First-principles data

## BeMoO4 (P63mc)
DFT-r2SCAN results
unit cell volume (12 atoms): 236.0 Å³
volume per atom: 19.67 Å³

## SnSiO4 (I4_1/a)
DFT-PBE results
unit cell volume: 243.3 Å³
number of formula units Z: 4
volume per atom: 10.14 Å³

## Ti4Ga3Al (Pmmm)
DFT-PBEsol results
unit cell volume: 122.0 Å³
number of formula units Z: 1

## CsYMo2O8 (P-3m1)
DFT-r2SCAN results
unit cell volume: 256.1 Å³
number of atoms in the cell: 12

## CoPdZrO6 (P-31m)
r2SCAN+U results
unit cell volume (18 atoms): 194.0 Å³

## Sr2AuP (R3m)
PET-OMat-S (machine-learned potential) results
unit cell volume (hexagonal axes): 388.4 Å³
number of formula units Z: 3

## Pd2AgAuZn (Cmcm)
HSE12s results
unit cell volume: 314.4 Å³
number of formula units Z: 4

## Cu3AgHf2P4 (Cm)
DFT-r2SCAN results
unit cell volume (20 atoms): 320.0 Å³

## Cd2Pb2SeTe3 (R3m)
DFT (LDA) results
unit cell volume (hexagonal axes): 878.0 Å³
number of formula units Z: 3

## InSeS (Cm)
BEEF-vdW results
unit cell volume: 323.0 Å³
number of formula units Z: 4

## FrKCl2 (R-3m)
DFT-HSE06 results
unit cell volume (hexagonal axes, 12 atoms): 463.1 Å³
volume per atom: 38.59 Å³

## SrYMg4 (F-43m)
DFT-r2SCAN results
unit cell volume: 680.6 Å³
number of atoms in the cell: 24